Simulation summary

Formula & Symmetry & System & Method & Remark & Result \\
\hline
Ca$_3$TeO$_6$ & P2$_1$/c, No. 14 & - & r2SCAN, Reuss's bound at 300 K & - & r2SCAN-calculated K$_{Reuss}$ at 300 K 119.1 GPa \\
Rb3Au3Sb2 & R-3m & holes & HSE06 + spin-orbit coupling & - & thermopower at 600 K for a doping level of 1e+18 cm⁻³ 678 μV/K; thermopower at 600 K for a doping level of 1e+19 cm⁻³ 480 μV/K; thermopower at 600 K for a doping level of 1e+20 cm⁻³ 282 μV/K; thermopower at 600 K for a doping level of 1e+21 cm⁻³ 95 μV/K \\
AlIn$_3$Br$_{12}$ & C2, No. 5 & - & PET-MAD-S 1.6+D3(BJ) (machine-learned potential) & - & V/N 30.1 Å^3/atom \\
wurtzite AlN & P6$_3$mc, No. 186 & B$_{\mathrm{Al}}$–Ga$_{\mathrm{Al}}$ pair & HSE & - & association energy for B$_{\mathrm{Al}}^{•}$ + Ga$_{\mathrm{Al}}^{×}$ -> (B$_{\mathrm{Al}}$-Ga$_{\mathrm{Al}}$)$^{•}$ (isolated defects minus complex) 0.06 eV; association energy for B$_{\mathrm{Al}}^{×}$ + Ga$_{\mathrm{Al}}^{×}$ -> (B$_{\mathrm{Al}}$-Ga$_{\mathrm{Al}}$)$^{×}$ (isolated defects minus complex) 0.07 eV \\
Zr4MnIr3 & I4/mmm & - & r2SCAN + spin-orbit coupling & - & manganese orbital moment m$_{orb}$ for S ∥ a 0.029 μB \\
melilite-type SrGdAl$_3$O$_7$ & Cmm2, No. 35 & - & r²SCAN & - & Bader volume averaged over Sr sites 16.9 Å3; Bader volume averaged over Gd sites 15.0 Å3; Bader volume averaged over Al sites 3.5 Å3; Bader volume averaged over O sites 16.4 Å3 \\
Sr₂NiRuO₆ & P4/mnc, tetragonal & - & r2SCAN+U & - & principal component of the electric field gradient at the strontium site 4.37 ×10²¹ V/m²; asymmetry parameter η of the Sr EFG tensor 0.17; Sr quadrupolar coupling constant C$_Q$ (absolute value) 32.2 MHz; highest-frequency Sr NQR line 5.36 MHz; principal component of the electric field gradient at the nickel site 0.83 ×10²¹ V/m²; asymmetry parameter η of the Ni EFG tensor 0.00 \\
Mg$_2$Rh$_4$ZnSi & P4/mmm, No. 123 & - & HSE & doubtful: it includes the strain energy of another functional's geometry & formation energy per atom -0.85 eV/atom \\